DFT results

* Hg2SnS2Te [I4/mmm]: GGA-PBEsol unit cell volume (12 atoms) 288.8 Å³
* TaMo₂S₆ [Cmcm, #63]: r²SCAN conventional cell volume (Z = 4) 698.0 Å³
* rock-salt YS [Fm-3m]: rev-vdW-DF2 volume of the conventional unit cell (8 atoms) 166.7 Å³
* In2S3 [Pm]: HSE unit cell volume 328.0 Å³, number of formula units Z 2
* B₃PS₃ [C222₁, #20]: r²SCAN unit cell volume 373.8 Å³, number of atoms in the cell 28, volume per atom 13.35 Å³
* La₄SnPb₃O₄ [I4mm, #107]: r²SCAN conventional cell volume (24 atoms) 577.8 Å³, volume per atom 24.07 Å³
* wurtzite mercuric sulfide: Stillinger-Weber (force field) cell volume 100.5 Å³, number of atoms in the cell 4, volume per atom 25.13 Å³
* PtCuAl [F4̄3m, #216]: r²SCAN volume of the conventional unit cell (Z = 4) 197.7 Å³
* TiCo₄Al₃ [I4/mmm, #139]: r²SCAN cell volume 189.6 Å³, number of atoms in the cell 16
* W4Se7S [Cm]: GFN1-xTB (tight binding) unit cell volume (24 atoms) 446.2 Å³
* MgSc₂Sn₂ [P4/mbm, #127]: r²SCAN volume of the conventional unit cell (Z = 2) 233.4 Å³
* Be4ThN4 [Cmmm]: r²SCAN conventional cell volume (Z = 2) 173.2 Å³
* Ta3O2 [P4/mmm]: r²SCAN cell volume V (Z = 1) 72.25 Å³
* Tl₂Ti₂O₇ [C2/m, #12]: SevenNet-0 (machine-learned potential) unit cell volume (22 atoms) 331.7 Å³
* GeSi₄C₅ [R3m, #160]: optB88-vdW volume of the conventional unit cell (hexagonal axes) 336.2 Å³, number of formula units Z 3
* FePt₄ [I4/m, #87]: r²SCAN conventional cell volume 148.4 Å³, number of formula units Z 2
* Cd2SeTe [P-4m2]: LDA unit cell volume 121.8 Å³, number of formula units Z 1
* Mg2GaB2 [R-3m]: r²SCAN conventional cell volume (hexagonal axes, 30 atoms) 396.9 Å³, volume per atom 13.23 Å³
* KNaS [Pnma, #62]: r²SCAN cell volume V (Z = 4) 299.4 Å³
* TaB (tantalum monoboride) [Fm3̄m, #225]: r²SCAN conventional cell volume 96.24 Å³, number of formula units Z 4
* La₃BiSe₃ [C2/m, #12]: HISS cell volume (Z = 4) 1027 Å³
* Ag₇AsS₆ [P2₁3, #198]: vdW-DF2 conventional cell volume (56 atoms) 1350 Å³
* LiAlPtSn [F4̄3m, #216]: WC volume of the unit cell 258.5 Å³, number of atoms in the cell 16
* Pb₂Sc₆N₃S₂ [R3̄m, #166]: r²SCAN volume of the unit cell (hexagonal axes) 648.6 Å³, number of formula units Z 3
* NiAuS₂ [P6₃/mmc, #194]: r²SCAN volume of the conventional unit cell (8 atoms) 140.6 Å³
* LaSbO₄ (lanthanum orthoantimonate) [Pbcn, #60]: GGA-PBEsol conventional cell volume (Z = 4) 359.5 Å³
* SnSi7 [Pmm2]: r²SCAN cell volume 173.7 Å³, number of formula units Z 1
* Ba2ZnAl [Imm2]: optB88-vdW volume of the conventional unit cell (8 atoms) 266.8 Å³, volume per atom 33.35 Å³
* TiNiSi [F-43m]: r²SCAN unit cell volume 170.1 Å³, number of atoms in the cell 12, volume per atom 14.18 Å³
* Ca2RhTiO6 [P21/c]: r²SCAN cell volume V (20 atoms) 223.8 Å³
* TaRe3 [P4/nmm]: SevenNet-0 (machine-learned potential) unit cell volume 126.1 Å³, number of atoms in the cell 8
* In2TeS [R3m]: r²SCAN conventional cell volume (hexagonal axes) 322.7 Å³, number of formula units Z 3